Q: What does MACE-MPA-0 (machine-learned potential) give for Ni2Si (I4/mmm) (remark: doubtful)?
A: The heat of formation is -0.40 eV atom⁻¹.
Measurements on Ni2Si (anti-PbCl2 type, low-temperature form, Pnma) find a formation enthalpy of -132 kJ/mol (298 K).

Task: estimate the PBE result for PaUMo2B6 (P-6m2).
Answer: heat of formation -0.52 eV atom⁻¹

Q: What does r2SCAN+rVV10 give for Cd2Zr3Te8 (R-3m) (spin polarisation off)?
A: The heat of formation is -0.76 eV atom⁻¹.

Task: estimate the LDA result for Ti3Mo3Ir2 (R32).
Answer: heat of formation -0.49 eV atom⁻¹

Task: estimate the r2SCAN+rVV10 result for LuAlSe3 (P2_1/m).
Answer: heat of formation -1.50 eV atom⁻¹

Q: What does r2SCAN+rVV10 give for Rb4PdBr2 (P4/mmm)?
A: The heat of formation is -0.89 eV atom⁻¹.

Q: What does r²SCAN give for Ca3Rh2Be2Si4 (Immm)?
A: The heat of formation is -0.66 eV atom⁻¹.

Q: What does r²SCAN give for ThNi4Be5Si4 (I4/mcm)?
A: The heat of formation is -0.49 eV atom⁻¹.